DFT results

With r2SCAN+rVV10, we obtain for ScGeTe4 (space group Cmc21, orthorhombic) a V_zz at the Sc nucleus of -0.89 ×10²¹ V/m², a quadrupole asymmetry parameter for scandium of 0.08, a Sc quadrupolar coupling constant C_Q (absolute value) of 4.72 MHz, a position of the highest-frequency peak in the scandium NQR spectrum of 1.01 MHz, a V_zz at the Ge nucleus of -5.66 ×10²¹ V/m² and a quadrupole asymmetry parameter for germanium of 0.08.
With r²SCAN, we obtain for CrMgYS4 (space group Imma, orthorhombic) a bulk modulus B_0 of 72 GPa.
Calculations on NbZrBa2O6 (space group Fm-3m, cubic) with G0W0@r2SCAN yield a G0W0 band narrowing at the Fermi level (r2SCAN starting point) of 9 %, a G0W0 occupied bandwidth (r2SCAN starting point) of 0.55 eV and a quasiparticle residue Z_F at the Fermi surface in G₀W₀ starting from r2SCAN of 0.60.
Calculations on BiIrRbO6 (space group P312, trigonal) with OFR2 yield a DOS near E_F (about ±0.2 eV) of 0.608 states/eV per atom, a spin polarization near the Fermi level of 52.67 % and a maximum local spin moment of 0.560 μB.
With r²SCAN, we obtain for Ir3V2Mg (space group P4/mmm, tetragonal) a mean Bader charge on magnesium atoms of 1.60 e, a mean Bader charge on vanadium atoms of 1.29 e and a mean Bader charge on iridium atoms of -1.39 e.
Calculations on GdLa7O12 (space group I212121, orthorhombic) (at 600 K) with r²SCAN yield a 50% thermal conductivity accumulation frequency of 43 cm-1 and a 90% thermal conductivity accumulation frequency of 99 cm-1.
Calculations on Ag2Y2La (space group Cmcm, orthorhombic) with r²SCAN yield a ρλ along the worst axis of 36.5 ×10⁻¹⁶ Ω m².
Calculations on Pd5ScAs (space group P4/mmm, tetragonal) with GGA-PBEsol yield a minimum optical phonon frequency ω_min at the Γ point (imaginary modes negative) of 101.5 cm-1, a basal-plane ρ_e-ph at 300 K of 22.06 μΩ cm, a c-axis ρ_e-ph at 300 K of 11.84 μΩ cm, a λ_e-ph of 0.171 and a 300 K electron mean free path of 25.54 nm.
With r²SCAN, we obtain for Mo10Si5P (space group I422, tetragonal) an Im ε_inter at ħω = 3 eV of 20 and an Im ε_inter at ħω = 5 eV of 12.
Calculations on a (110)-oriented TaCuAg2Te4 surface (space group P-42m, tetragonal) (a half-occupied layer of Ag2Te2 termination above CuTaTe2, from the bulk band edges) with r2SCAN+rVV10 yield a VBM depth below vacuum of 4.41 eV.
With r²SCAN, we obtain for Sn4As2Te (space group R-3m, rhombohedral) a width of the photon-energy interval showing hyperbolic behaviour of 0.00 eV, a chroma of 2, a CIE 1976 lightness (L*) of 90, a colour coordinate a* of 1, a b* (yellowness/blueness) of -1 and a minimum plasma energy over polarizations of 3.20 eV.
Calculations on calcite-type FeBO3 (space group R-3c) with GGA-PBEsol yield a maximum local spin moment of 3.675 μB. When it is measured, the ordered moment is 4.7 μB (for Fe, 77 K).
With r²SCAN, we obtain for Au15Sr2Sb2 (space group R-3m, rhombohedral) a 4d-projected local density of states at the Fermi level per eV per strontium atom of 0.31, a 5d-projected local density of states at the Fermi level per eV per gold atom of 0.089, a 5s-projected local density of states at the Fermi level per eV per antimony atom of 0.049 and a 5p-projected local density of states at the Fermi level per eV per antimony atom of 0.55.
With r2SCAN+rVV10, we obtain for Mg2Sn (110) [Fm-3m] on Si (110) [Fd-3m] an ideal work of separation (W_sep) of 1.53 J m-2, a d_min (film–substrate) of 2.59 Å and an interface dipole of -1.13 eV.
Calculations on a (10-1)-oriented MoSr3O6 surface (space group P21/c, monoclinic) (O termination above O, O and Sr, from the bulk band edges) with r²SCAN yield a CBM depth below vacuum of 3.17 eV.
Calculations on SnGe4Se5 (space group Immm, orthorhombic) (+2% uniaxial strain along [001]) with GGA-PBEsol yield a volume per atom of 22.7 A^3/atom.
Calculations on cubic CdRbF3 (space group Pm-3m, cubic) with r²SCAN (remark: has imaginary modes) yield a frequency of the most unstable phonon mode of -47 cm-1, a high-frequency edge of the phonon DOS of 507 cm-1 and a frequency of the highest longitudinal optical (LO) mode at the Γ point of 476 cm-1.
With r²SCAN, we obtain for Y4PNS2 (space group P2/m, monoclinic) a T_vis of a 10 nm film of 80 %, a spectral width of the hyperbolic regime of 0.00 eV and a mean imaginary dielectric constant ε₂ due to interband transitions at wavelengths of 800 to 2500 nm of 13.
With r2SCAN, of the electrons alone, at long wavelengths, we obtain for Hf3Y2O9 (space group P-1, triclinic) a Δn of 0.037 and a refractive index n of 2.076.
With r2SCAN with the gap of HSE06, with independent particles, we obtain for ZrPbTl2S4 (space group C2/c, monoclinic) an imaginary part of the film's refractive index at 532 nm of 0.00 and a Re(ñ) of the film at 532 nm of 3.52.
Calculations on clinopyroxene FeCaSi2O6 with r2SCAN+rVV10 (remark: in its own antiferromagnetic order) yield a net magnetic moment μ of 0.00 μ_B/atom.
Calculations on Pb2K2O3 (space group I213, cubic) with HSE06 + spin-orbit coupling yield a thermopower S (undoped, T = 900 K) of 273 uV/K.
Calculations on a P substitutional on As (P_As) in skutterudite CoAs3 (space group Im-3, cubic) (in the growth that favours it most) with r2SCAN with HSE06 band edges yield a midgap formation energy of 0.16 eV.
With r2SCAN+rVV10, we obtain for In(SeH)Se (space group Pc) an energy above the ground-state hull of 4 meV per atom, a cohesion energy of 3.02 eV/atom and a crystallographic density D_x of 4.68 g/cm^3.